DFT results

Calculations on B2 PdCu (Pm-3m, No. 221) with r²SCAN yield a ħω_p of 6.0 eV, a Fermi velocity vF (rms) of 0.53 ×10⁶ m/s, an electron–phonon coupling-weighted log-average phonon energy ħω_log of 13 meV, a root-mean-square phonon energy ħω_2 weighted by electron–phonon coupling of 17 meV, a λ⟨ω²⟩ of 28 meV² and a phonon energy ħω where cumulative λ(ω) reaches λ/2 of 14 meV. With HSE06, we obtain for BiInS3 (103) (Pnma, No. 62) (S termination above 3 S, from the bulk band edges) an E_vac − E_CBM of 4.71 eV. Calculations on Ba2Eu2BiAsO (I4mm, No. 107) with r2SCAN+rVV10 yield a Bi 6s orbital occupancy per atom of 1.7, an EF-referenced center of mass of the occupied Bi 6s partial DOS of -10.66 eV, a Bi 6p orbital occupancy per atom of 4.4, an EF-referenced center of mass of the occupied Bi 6p partial DOS of -2.15 eV, an As 4s orbital occupancy per atom of 1.6 and an EF-referenced center of mass of the occupied As 4s partial DOS of -10.30 eV. With r2SCAN+rVV10, we obtain for cubic FeNi3 (100)/anti-K2NiF4-type Ca4Bi2O (001) a d_min (film–substrate) of 2.84 angstrom and an interface dipole of 2.22 eV. With PBEsol, we obtain for Ag2CuIn (Pmm2, No. 25) a min. optical phonon freq. at Γ (imag. as negative) of 88.74 cm⁻¹. With PBEsol, we obtain for ScTaIr2Sb2 (Pmn21, No. 31) (remark: doubtful: the result may have an error that comes from the set-up or the analysis) an orientationally averaged effective hole mass (harmonic average) of 0.713 mₑ. Calculations on AgPdF6 (P-1, No. 2) with r²SCAN yield an Ag 4d orbital occupancy per atom of 9.3, a silver 4d band centre (filled states only, valence band top at zero) of -2.34 eV, a Pd 4d orbital occupancy per atom of 7.5, a palladium 4d band centre (filled states only, valence band top at zero) of -3.71 eV, a F 2p orbital occupancy per atom of 5.5 and a fluorine 2p band centre (filled states only, valence band top at zero) of -3.23 eV. With r2SCAN+rVV10, we obtain for FrLiPo (P4/nmm, No. 129) a formation energy per atom of -1.07 eV/atom. With r2SCAN+rVV10, we obtain for ordered LaAs0.75P0.25 (Cmmm, No. 65) an elastic tensor component C11 of 131 GPa, an elastic tensor component C12 of 25.8 GPa, an elastic tensor component C13 of 63.5 GPa, an elastic tensor component C22 of 170 GPa, an elastic tensor component C23 of 25.8 GPa and an elastic tensor component C33 of 130 GPa. With r²SCAN, we obtain for V4W3Cr2 (C2/m, No. 12) a net spin moment of 0.00 μB per atom. Calculations on SrPdAuSn2 (P4/nmm, No. 129) with r²SCAN yield a real part of the dielectric constant at a wavelength of 633 nm of -11 and an imaginary part of the dielectric function at 633 nm of 15. Calculations on CaYAl3O7 (P21) with r²SCAN yield an Y 4d orbital occupancy per atom of 1.1, an yttrium 4d band centre (filled states only, valence band top at zero) of -2.15 eV, an Al 3p orbital occupancy per atom of 0.7, an aluminum 3p band centre (filled states only, valence band top at zero) of -2.92 eV, an O 2p orbital occupancy per atom of 5.2 and an oxygen 2p band centre (filled states only, valence band top at zero) of -1.84 eV. With HISS, we obtain for Y5NiSe4 (I4/m, No. 87) (+0.8% biaxial strain in the (001) plane) an atomic volume of 23.9 Å³/atom. With r2SCAN+rVV10, we obtain for CaPb2SnBr8 (P2/m, No. 10) a NN Ca–Br separation of 2.89 angstrom, a NN Sn–Br separation of 2.96 angstrom and a NN Pb–Br separation of 3.01 angstrom. Calculations on TiRhAg2 (I4/mmm, No. 139) with r²SCAN (remark: without LO-TO splitting) yield a highest-frequency Γ mode without LO–TO splitting of 228 cm⁻¹. With PBEsol, we obtain for InLaCuGa2 (I-4m2, No. 119) an electrical resistivity at 300 K of 19.9 μΩ-cm.